{"compound": "Ti3Ga2Ca3O12", "space_group": "Ia-3d", "method": "DFT (r2SCAN)", "ion-clamped dielectric constant": 3.86, "minimum optical phonon frequency at q = 0 [cm-1]": 112, "highest Γ-point phonon frequency including LO–TO splitting [cm-1]": 862}
{"compound": "YRbTe2", "space_group": "P6_3/mmc", "method": "DFT (r2SCAN)", "ion-clamped dielectric constant": 5.79}
{"compound": "GaBiO3", "space_group": "R3c", "method": "hybrid DFT (HSE06)", "ion-clamped dielectric constant": 5.11, "minimum optical phonon frequency at q = 0 [cm-1]": 76, "highest Γ-point phonon frequency including LO–TO splitting [cm-1]": 703}
{"compound": "ScLi3Br6", "space_group": "C2/m", "method": "DFT (r2SCAN)", "ion-clamped dielectric constant": 3.42, "wavenumber of the softest optical phonon [cm-1]": 60, "highest Γ-point phonon frequency including LO–TO splitting [cm-1]": 343, "maximum principal refractive index n_max": 1.89, "largest principal Born effective charge of Sc [e]": 3.88}
{"compound": "monoclinic AlNbO4", "space_group": "C2/m", "method": "DFT (r2SCAN)", "ion-clamped dielectric constant": 3.90}
{"compound": "Li2BiInS4", "space_group": "P2/c", "method": "DFT (r2SCAN)", "ion-clamped dielectric constant": 9.19, "wavenumber of the softest optical phonon [cm-1]": 50, "highest Γ-point phonon frequency including LO–TO splitting [cm-1]": 328, "maximum principal refractive index n_max": 3.17, "average transverse effective charge of indium [e]": 4.91}
{"compound": "CuBiS2", "space_group": "Cmc2_1", "method": "DFT (r2SCAN)", "ion-clamped dielectric constant": 11.81, "minimum optical phonon frequency at q = 0 [cm-1]": 38, "highest Γ-point phonon frequency including LO–TO splitting [cm-1]": 320}
{"compound": "GeAsSe", "space_group": "Pnna", "method": "DFT (r2SCAN)", "ion-clamped dielectric constant": 8.72}
{"compound": "HfZnF6", "space_group": "R-3", "method": "DFT (r2SCAN)", "ion-clamped dielectric constant": 2.20, "minimum optical phonon frequency at q = 0 [cm-1]": 90, "highest Γ-point phonon frequency including LO–TO splitting [cm-1]": 651}
{"compound": "CsRb(BF4)2", "space_group": "R-3m", "method": "DFT (r2SCAN)", "ion-clamped dielectric constant": 1.84, "wavenumber of the softest optical phonon [cm-1]": 52, "highest Γ-point phonon frequency including LO–TO splitting [cm-1]": 1131, "polar coupling factor 1/ε(∞) − 1/ε(0)": 0.333}
{"compound": "SnRb2F6", "space_group": "P-3m1", "method": "DFT (r2SCAN)", "ion-clamped dielectric constant": 2.10, "minimum optical phonon frequency at q = 0 [cm-1]": 66, "highest Γ-point phonon frequency including LO–TO splitting [cm-1]": 589}
{"compound": "SnPbF4", "space_group": "P2/c", "method": "DFT (r2SCAN)", "ion-clamped dielectric constant": 3.56}
{"compound": "ZrTi2S6", "space_group": "C2/m", "method": "DFT (r2SCAN)", "ion-clamped dielectric constant": 11.27, "minimum optical phonon frequency at q = 0 [cm-1]": 54, "highest Γ-point phonon frequency including LO–TO splitting [cm-1]": 381, "average frequency of the IR-active modes [cm-1]": 104}
{"compound": "CsI2O5F", "space_group": "Cm", "method": "DFT (r2SCAN)", "ion-clamped dielectric constant": 3.14}
{"compound": "BaZn2V2O8", "space_group": "P-3", "method": "DFT (r2SCAN)", "ion-clamped dielectric constant": 3.22, "minimum optical phonon frequency at q = 0 [cm-1]": 63, "highest Γ-point phonon frequency including LO–TO splitting [cm-1]": 1053}
{"compound": "LaAgOS", "space_group": "P4/nmm", "method": "DFT (r2SCAN)", "ion-clamped dielectric constant": 6.30}
{"compound": "Cd2BaP2", "space_group": "P-3m1", "method": "DFT (r2SCAN)", "ion-clamped dielectric constant": 10.14}
{"compound": "Na2LiN3O9", "space_group": "Cc", "method": "DFT (r2SCAN)", "ion-clamped dielectric constant": 2.30, "wavenumber of the softest optical phonon [cm-1]": 54, "highest Γ-point phonon frequency including LO–TO splitting [cm-1]": 1497, "polar coupling factor 1/ε(∞) − 1/ε(0)": 0.283}
{"compound": "SrN6", "space_group": "Fddd", "method": "DFT (r2SCAN)", "ion-clamped dielectric constant": 2.84, "wavenumber of the softest optical phonon [cm-1]": 56, "highest Γ-point phonon frequency including LO–TO splitting [cm-1]": 2247, "polar coupling factor 1/ε(∞) − 1/ε(0)": 0.189}
{"compound": "Hf2Te4O11Cl2", "space_group": "P-1", "method": "DFT (r2SCAN)", "ion-clamped dielectric constant": 4.30}
{"compound": "ZrV2O6F2", "space_group": "C2/m", "method": "DFT (r2SCAN)", "ion-clamped dielectric constant": 3.82}
{"compound": "Pd2TlS3", "space_group": "P-3m1", "method": "DFT (r2SCAN)", "ion-clamped dielectric constant": 16.06, "minimum optical phonon frequency at q = 0 [cm-1]": 41, "highest Γ-point phonon frequency including LO–TO splitting [cm-1]": 333}
{"compound": "defect chalcopyrite Ga2HgSe4", "method": "DFT (r2SCAN)", "ion-clamped dielectric constant": 7.61}
{"compound": "BeNaBN2", "space_group": "Ima2", "method": "DFT (r2SCAN)", "ion-clamped dielectric constant": 3.74, "minimum optical phonon frequency at q = 0 [cm-1]": 140, "highest Γ-point phonon frequency including LO–TO splitting [cm-1]": 1435, "average frequency of the IR-active modes [cm-1]": 255}